Computed values

Calculations on Ca2SnS4 (#55) with r2SCAN yield an elastic stiffness C11 of 108 GPa, an elastic stiffness C12 of 44.2 GPa, an elastic stiffness C13 of 33.6 GPa, an elastic stiffness C22 of 83.2 GPa, an elastic stiffness C23 of 46.1 GPa and an elastic stiffness C33 of 110 GPa.

Calculations on LaIrGe3 (#107) with r2SCAN yield a lowest optical-branch frequency at the BZ center (negative for an imaginary mode) of 92.76 cm-1.

With r2SCAN, we obtain for Ag5Ga3 (Pmm2) a (ρλ)_max (worst transport axis) of 12.9 ×10⁻¹⁶ Ω m².

Calculations on Ca3AlN3 (Cmce) with r2SCAN yield a d_NN(Al–N) of 1.91 Å and a d_NN(Ca–N) of 2.42 Å.